Simulation summary

## PdSbZr2 in P21/m
DFT (r2SCAN) results
absorption of a small sphere in water (400 to 700 nm): 14 μm²/μm³
absorption of a small sphere in water (700 to 1350 nm): 7.2 μm²/μm³

## CSc2SnY in P4/mmm
DFT (r2SCAN) results
absorption of a small sphere in water (400 to 700 nm): 12 μm²/μm³
absorption of a small sphere in water (700 to 1350 nm): 3.9 μm²/μm³

## Hf4Ni2SbP in Pm
DFT (r2SCAN) results
absorption of a small sphere in water (400 to 700 nm): 14 μm²/μm³
absorption of a small sphere in water (700 to 1350 nm): 6.8 μm²/μm³

## CaIrO3 in R-3c
DFT (r2SCAN) results
absorption of a small sphere in water (400 to 700 nm): 12 μm²/μm³
absorption of a small sphere in water (700 to 1350 nm): 14 μm²/μm³